DFT results

r2SCAN + SOC predicts that electrons in LaLuO3 [R-3c] (remark: The electrons are so heavy that they may hop rather than move in bands, which the calculation assumes) has a maximum power factor divided by relaxation time at 300 K of 13 ×10¹⁰ W/(m K² s), a maximum power factor divided by relaxation time at 600 K of 12 ×10¹⁰ W/(m K² s) and a maximum power factor divided by relaxation time at 900 K of 11 ×10¹⁰ W/(m K² s). TASK predicts that ZnLaScCd [F-43m] has a calculated band gap of 0.0 eV. HSE06 predicts that Ni6Zn2N [#225] (remark: without LO-TO splitting) has a highest phonon wavenumber at q = 0 (without LO–TO splitting) of 605 cm^-1. r2SCAN+rVV10 predicts that CaAgSb2 [#129] has a crystallographic density D_x of 6.48 g/cm3. r2SCAN+D3(BJ) predicts that a N(O) center (site 3 of 4) in MgZnO2 [#65] (sublattice concentration 1/12) (remark: doubtful: the moment doesn't fit the electron count, so bands are partly filled on this k-mesh) has a net μ_spin per cell of 0.875 μB and a maximum site-projected spin moment of 0.371 μB. r2SCAN+U gives K3FeAs2O6 [#164] a number of 3p electrons per potassium atom in filled states of 6.0, a mean energy of the filled potassium 3p states measured from the valence band edge of -12.41 eV, a number of 3d electrons per iron atom in filled states of 5.6, a mean energy of the filled iron 3d states measured from the valence band edge of -6.43 eV, a number of 4s electrons per arsenic atom in filled states of 1.2 and a mean energy of the filled arsenic 4s states measured from the valence band edge of -7.44 eV. r2SCAN gives LaVSi3 [P63/mmc] (remark: The state that began with all its spins parallel has lost its moments, and lies 71 meV per spin above this order in r2SCAN, which is far less than parallel spins do in the model. So its spins don't follow the model, and none of these values can be relied on) an average spin moment m_s per V site including the moments it induces of 1.26 μB. r2SCAN predicts that CdLa5S8 [#82] has a V/N of 24 A^3/atom. TM predicts that Sr2Au3Al4As [P-4m2] (remark: doubtful: it includes the strain energy of another functional's geometry) has a heat of formation of -0.5 eV per atom. r2SCAN + SOC gives holes in Li2O [Pnma] a S (300 K, doping 1e+18 cm⁻³) of 676 μV K⁻¹, a S (300 K, doping 1e+19 cm⁻³) of 479 μV K⁻¹, a S (300 K, doping 1e+20 cm⁻³) of 291 μV K⁻¹ and a S (300 K, doping 1e+21 cm⁻³) of 133 μV K⁻¹. HSE06 + SOC gives CB electrons in LaSnSbO6 [#149] a maximum power factor divided by relaxation time at 300 K of 2.7 ×10¹⁰ W/(m K² s), a maximum power factor divided by relaxation time at 600 K of 7.4 ×10¹⁰ W/(m K² s) and a maximum power factor divided by relaxation time at 900 K of 13 ×10¹⁰ W/(m K² s). r2SCAN gives PrPd3S4 [#223] a R(450 nm) of 36 %, a R(550 nm) of 37 %, a R(633 nm) of 44 % and a R(650 nm) of 44 %. r2SCAN predicts that MgAu6Zn2 [#164] has a Fermi-level density of states of 0.26 per eV per atom. HSE06 predicts that BaAsTeO6 [#149] has a magnitude of the largest Te magnetic moment within atomic spheres of 0.14 μB and a magnitude of the largest O magnetic moment within atomic spheres of 0.12 μB. r2SCAN gives LiCa3ErO5 [C2] (remark: 4f moments left out) a total magnetic moment per atom of 0.0 μ_B/atom. PET-OMat-S (machine-learned potential) gives MgCu2GeSe4 [#121] (under uniaxial strain of -3% in the [001] direction) a lowest zone-center optical phonon frequency (negative if imaginary) of 56.63 cm^-1.